DFT results

When RhP$_{2}$ (rhodium diphosphide) (#58) is calculated with DFT (r2SCAN), the spectral reflectance R(λ) at 450 nm is 42 %, the spectral reflectance R(λ) at 550 nm is 43 %, the spectral reflectance R(λ) at 633 nm is 43 % and the spectral reflectance R(λ) at 650 nm is 43 %.
We ran DFT (r2SCAN) on HfZrAgAu (#99) and found that its Hf 5d contribution to N(E$_{F}$) in states per eV per Hf atom is 0.57, its Zr 4d contribution to N(E$_{F}$) in states per eV per Zr atom is 0.68, its Ag 4d contribution to N(E$_{F}$) in states per eV per Ag atom is 0.028 and its Au 5d contribution to N(E$_{F}$) in states per eV per Au atom is 0.045.